CuCoO2 delafossite by r2SCAN meta-GGA -> unit-cell volume (hexagonal axes) 117.2 Å³, number of atoms in the cell 12, volume per atom 9.770 Å³
InAlP2 (#156) by GFN1-xTB (tight binding) -> unit-cell volume 287.6 Å³, number of formula units Z 3
La2Pd4InGa3 (#115) by r2SCAN meta-GGA -> unit-cell volume 203.8 Å³, number of formula units Z 1
Mg3Al14O24 (#8) by r2SCAN meta-GGA -> unit-cell volume 769.2 Å³, number of atoms in the cell 82
GaAl4As5 (#44) by GFN1-xTB (tight binding) -> unit-cell volume 442.7 Å³, number of formula units Z 2
HfZrN2 (#187) by WC -> unit-cell volume (4 atoms) 46.61 Å³
HfTaSi4 (F222) by DFT (PBE) -> unit-cell volume 368.6 Å³, number of formula units Z 4
K3InNp2S6 (#12) by r2SCAN+rVV10 -> unit-cell volume 627.4 Å³, number of formula units Z 2
TiV2Mo (#216) by r2SCAN meta-GGA -> unit-cell volume 232.9 Å³, number of atoms in the cell 16
FeIr2 (I4/mmm) by r2SCAN meta-GGA -> unit-cell volume (6 atoms) 81.18 Å³
BaCu2In (#166) by r2SCAN+rVV10 -> unit-cell volume (hexagonal axes) 296.1 Å³, number of formula units Z 3
Mg3ZnHgSTe4 (Cm) by PET-MAD-S 1.6+D3(BJ) (machine-learned potential) -> unit-cell volume (40 atoms) 1212 Å³, volume per atom 30.30 Å³
Bi2Ni2O7 (#166) by r2SCAN+U -> unit-cell volume (hexagonal axes, 66 atoms) 765.6 Å³, volume per atom 11.60 Å³
ScPd2In2 (P-3m1) by MS-PBEl -> unit-cell volume 99.94 Å³, number of atoms in the cell 5
KNaLiVTe4 (#82) by DFT (PBEsol) -> unit-cell volume 527.1 Å³, number of formula units Z 2
tetragonal BaSnF4 by PBE+D3(BJ) -> unit-cell volume 210.1 Å³, number of atoms in the cell 12, volume per atom 17.51 Å³
Li2BaSrH6 (P4/mmm) by HSE06 hybrid DFT -> unit-cell volume (10 atoms) 117.8 Å³
Sc5AlN6 (P2/m) by r2SCAN meta-GGA -> unit-cell volume 131.6 Å³, number of formula units Z 1
Na2K2H3Cl (I4/mmm) by MACE-MPA-0 (machine-learned potential) -> unit-cell volume 361.7 Å³, number of formula units Z 2
HfRh6Ga (#123) by r2SCAN meta-GGA -> unit-cell volume (8 atoms) 115.4 Å³
Ca2ZrTiO6 (#123) by r2SCAN meta-GGA -> unit-cell volume 127.8 Å³, number of formula units Z 1
Zr4Ni3AuPb4 (#215) by r2SCAN meta-GGA -> unit-cell volume (12 atoms) 249.7 Å³
Co5Pd (#155) by r2SCAN meta-GGA -> unit-cell volume (hexagonal axes) 207.2 Å³, number of atoms in the cell 18, volume per atom 11.51 Å³
zeta′-Au5Sn by r2SCAN meta-GGA (remark: doubtful: the k-mesh, or the interpolation on it, may be too coarse) -> unit-cell volume (hexagonal axes) 331.7 Å³, number of formula units Z 3
PrPd2Ga (#62) by r2SCAN meta-GGA -> unit-cell volume 310.9 Å³, number of atoms in the cell 16
AgGa2S3Br (Cm) by PET-OMAD-S (machine-learned potential) -> unit-cell volume 324.8 Å³, number of atoms in the cell 14
RhPdGa (#62) by r2SCAN meta-GGA -> unit-cell volume 169.6 Å³, number of atoms in the cell 12
LiBaBiI6 (P312) by DFT (PBEsol) -> unit-cell volume (9 atoms) 376.5 Å³, volume per atom 41.83 Å³
K4ZnP2 (#166) by DFT (PBE) -> unit-cell volume (hexagonal axes) 716.8 Å³, number of formula units Z 3
Li3LaAs2 (#164) by LC-ωPBE -> unit-cell volume (6 atoms) 112.8 Å³, volume per atom 18.81 Å³
rhombohedral Sb (#166) by r2SCAN meta-GGA -> unit-cell volume (hexagonal axes, 6 atoms) 188.9 Å³
IrCoPbO6 (P-31c) by r2SCAN meta-GGA -> unit-cell volume (18 atoms) 216.4 Å³